Simulation summary

At the rev-vdW-DF2 level, Mg2SeCl2 (P-3m1, No. 164) shows a unit cell volume (5 atoms) of 108.8 Å³. At the DFT-r2SCAN level, BaCu2O3 (Fddd, No. 70) shows a unit cell volume of 689.3 Å³ and a number of atoms in the cell of 48. At the r²SCAN+D3(BJ)-ATM level, Ba3Hf2Te7 (I4/mmm, No. 139) shows a unit cell volume of 882.7 Å³ and a number of formula units Z of 2. At the DFT-r2SCAN level, ScHf2Zn3 (P4/mmm, No. 123) shows a unit cell volume of 107.2 Å³ and a number of formula units Z of 1. At the r²SCAN+rVV10 level, AsTeF (P4/nmm, No. 129) shows a unit cell volume (Z = 2) of 144.7 Å³. At the DFT-r2SCAN level, VMoPt4 (Pmmm) shows a unit cell volume of 88.85 Å³ and a number of formula units Z of 1. At the DFT-HSE06 level, GaAl2N3 (Imm2) shows a unit cell volume (Z = 2) of 128.4 Å³. According to DFT-r2SCAN, HfZrGa2 (C2) has a unit cell volume (32 atoms) of 600.4 Å³. At the r²SCAN+rVV10 level, Ba2PdGaSiP (Pmm2, No. 25) shows a unit cell volume (6 atoms) of 151.1 Å³. According to DFT-r2SCAN, Pd2CuCd (P4/mmm, No. 123) has a unit cell volume (4 atoms) of 60.08 Å³. According to DFT-r2SCAN, CaC2-type BaO2 has a unit cell volume of 99.54 Å³ and a number of formula units Z of 2. At the r²SCAN+rVV10 level, TlLa(CO3)2 (C2/c, No. 15) shows a unit cell volume of 584.0 Å³ and a number of formula units Z of 4. According to DFT-r2SCAN, Mg2Au4Zn3 (C2/m, No. 12) has a unit cell volume of 293.8 Å³ and a number of atoms in the cell of 18. According to DFT-r2SCAN, Zr3PtAl3Si2 (P-62m, No. 189) has a unit cell volume of 153.3 Å³, a number of atoms in the cell of 9 and a volume per atom of 17.03 Å³. According to DFT-PBEsol, Ba2HfZrO6 (P4/mmm, No. 123) has a unit cell volume of 145.3 Å³ and a number of formula units Z of 1. According to PET-MAD-S 1.6 (machine-learned potential), Y8RuIrSe6 (Immm, No. 71) has a unit cell volume (32 atoms) of 787.9 Å³.